* rhombohedral ZnPdF6(01-12)/rhombohedral MgPdF6(01-12) interface: r2SCAN+rVV10 work of separation 1.11 J/m², shortest distance across 1.99 Å, interface dipole -0.0108 eV
* I4/mmm RbAgO(101) on C2/c Nb2O5(100): r2SCAN+rVV10 work of separation 0.35 J/m², shortest distance across 2.80 Å, interface dipole -2.20 eV
* Fm-3m Pd(111) on P-3m1 SiTe2(0001): r2SCAN+rVV10 work of separation 2.23 J/m², shortest distance across 2.47 Å, contact potential 0.26 eV
* cobalt(0001) on a magnesium titanate (0001) substrate: r2SCAN+rVV10 (remark: this method failed a lab check: a work of adhesion's change between two substrates) work of separation 0.85 J/m², work of adhesion (at most twice the metal's surface energy) 0.85 J/m², contact angle 132 degrees
* chromium(110) on an aluminum fluoride (11−20) substrate: r2SCAN+rVV10 (remark: this method failed a lab check: a work of adhesion's change between two substrates) work of separation 0.830 J/m², work of adhesion (at most twice the metal's surface energy) 0.827 J/m², contact angle 137 degrees
* cubic Sc3InN(110)/fcc copper(110) interface: r2SCAN+rVV10 work of separation 2.86 J/m², shortest distance across 2.48 Å, contact potential -1.63 eV
* P6/mmm LaGa2(0001) on F-43m BP(111)B: r2SCAN+rVV10 (remark: this method failed a lab check: work of separation) work of separation 2.78 J/m²
* orthorhombic calcium chloride (100)/tetragonal barium peroxide (110) interface: r2SCAN+rVV10 work of separation 0.36 J/m², shortest distance across 2.15 Å, interface dipole 2.23 eV
* Pca21 PtGeSe(100) on Pm-3m BaSnO3(100), fit 2: r2SCAN+rVV10 work of separation 1.39 J/m², shortest distance across 1.86 Å, interface dipole 0.290 eV
* orthorhombic AuSn4(010)/cubic LaCd(111) interface: r2SCAN+rVV10 work of separation 1.94 J/m², shortest distance across 2.83 Å, contact potential 1.93 eV
* cubic calcium oxide (100)/trigonal lanthanum oxyselenide (0001) interface: r2SCAN+rVV10 work of separation 1.05 J/m², shortest distance across 2.33 Å, interface dipole -0.729 eV
* Pm-3m VTc(110) on Fm-3m PaN(110): r2SCAN+rVV10 work of separation 3.82 J/m², shortest distance across 1.97 Å, contact potential 2.02 eV
* hexagonal Mo2GaC(0001)/orthorhombic silicon disulfide (100) interface, coincidence cell 2: r2SCAN+rVV10 (remark: this method failed a lab check: work of separation) work of separation 2.16 J/m²
* orthorhombic ZrPtGe(001)/rhombohedral indium monoselenide (0001) interface: r2SCAN+rVV10 (remark: this method failed a lab check: work of separation) work of separation 0.90 J/m²
* Fm-3m K2Se(111) on R-3m GaGeTe(0001): r2SCAN+rVV10 work of separation 0.18 J/m², shortest distance across 3.49 Å, interface dipole -0.71 eV
* Fm-3m KBr(100) on Fm-3m SnTe(100): r2SCAN+rVV10 work of separation 0.345 J/m², shortest distance across 3.50 Å, interface dipole -0.902 eV
* orthorhombic Nb2B3(010)/rhombohedral sodium yttrium sulfide (0001) interface: r2SCAN+rVV10 (remark: this method failed a lab check: work of separation) work of separation 0.668 J/m²
* I4/mmm Ca4As2O(001) on Fm-3m CaF2(111): r2SCAN+rVV10 work of separation 0.579 J/m², shortest distance across 2.26 Å, interface dipole 0.523 eV
* hexagonal PtSn(10-10)/trigonal tantalum hemicarbide (0001) interface: r2SCAN+rVV10 work of separation 3.27 J/m², shortest distance across 2.66 Å, contact potential -0.509 eV
* C2/m Sr2Ru3O10(100) on P42/mnm IrO2(101): r2SCAN+rVV10 work of separation 1.38 J/m², shortest distance across 1.97 Å, contact potential -1.19 eV
* osmium(0001) on a dimolybdenum nitride (101) substrate: r2SCAN+rVV10 work of separation 4.32 J/m², work of adhesion (at most twice the metal's surface energy) 4.32 J/m², contact angle 79.4 degrees, spacing 1.92 Å
* orthorhombic distrontium germanide (001)/monoclinic arsenic telluride (100) interface: r2SCAN+rVV10 work of separation 0.99 J/m², shortest distance across 2.80 Å, interface dipole -1.72 eV
* copper(111) on a lanthanum aluminate (10−10) substrate: r2SCAN+rVV10 (remark: this method failed a lab check: a work of adhesion's change between two substrates) work of separation 0.960 J/m², work of adhesion (at most twice the metal's surface energy) 0.958 J/m², contact angle 119 degrees
* hexagonal CaIn2P2(0001)/trigonal SrMg2As2(0001) interface: r2SCAN+rVV10 work of separation 1.10 J/m², shortest distance across 2.76 Å, interface dipole 1.19 eV